r²SCAN predicts that CsRbO [P2/m] has a volumetric mass density of 4.06 g/cm³.
r2SCAN+rVV10 predicts that yttrium trihydroxide [P2_1] has a volumetric mass density of 3.92 g/cm³ and an atomisation energy per atom of 4.96 eV per atom. When Y(OH)3 (hexagonal, P63/m) is measured, the density is 3.81 g/cm³.
PBEsol gives LiBH3 [C2/m] a volumetric mass density of 0.98 g/cm³.
r²SCAN gives uranium diantimonide [P4/nmm] a volumetric mass density of 9.53 g/cm³, an energy relative to the most stable decomposition products of -47 meV per atom, an atomisation energy per atom of 4.07 eV per atom and a density of states at the Fermi level of 0.50 per eV per atom. Experiment gives it a density of 10.04 g/cm³ (tetragonal).
r²SCAN predicts that Rb2Li4Te3 [I4/mmm] has a volumetric mass density of 3.66 g/cm³, an energy relative to the most stable decomposition products of 11 meV per atom and an atomisation energy per atom of 2.85 eV per atom.
PBE gives CePtSb [P6_3mc] a volumetric mass density of 10.32 g/cm³, an energy relative to the most stable decomposition products of 26 meV per atom, an atomisation energy per atom of 5.25 eV per atom and a density of states at the Fermi level of 1.79 per eV per atom.
r²SCAN gives Lu2Be2SiO7 [P-42_1m] a volumetric mass density of 6.92 g/cm³, an energy relative to the most stable decomposition products of -2 meV per atom and an atomisation energy per atom of 6.81 eV per atom.
r2SCAN+U gives Li5Al3Mo2O10 [Pc] a volumetric mass density of 3.83 g/cm³ and an energy relative to the most stable decomposition products of 17 meV per atom.